| Crystal | Space group | System | Functional | Result |
|---|---|---|---|---|
| BaAgZnAs2 | I-4m2, #119 | - | DFT-r2SCAN | energy above hull 90 meV/atom; cohesive energy 3.05 eV/atom; states at Fermi level 0.39 per eV per atom; unenhanced Sommerfeld coefficient 4.65 mJ/(mol K²); density 6.54 g/cm³ |
| IrCo5Ni | I4mm, #107 | (100) slab, 3.8-Å-thick slab | PBEsol+DMFT | electronic heat capacity coefficient γ 192.15 mJ/(mol K²) |
| Cu2Ga2SeS3 | C2, #5 | - | DFT-PBEsol | mean linear thermal expansion coefficient at 300 K 7.512 10⁻⁶/K; mean Grüneisen parameter at 300 K 0.944; heat capacity at constant pressure at 300 K 182.80 J/(mol K); entropy at 298.15 K 248.88 J/(mol K) |
| ZrNbW6 | P4/mmm, #123 | - | DFT-r2SCAN | energy above hull 106 meV/atom; cohesive energy 7.47 eV/atom; states at Fermi level 0.49 per eV per atom; unenhanced Sommerfeld coefficient 9.20 mJ/(mol K²); density 16.08 g/cm³; formation energy with spin-orbit coupling 0.033 eV/atom |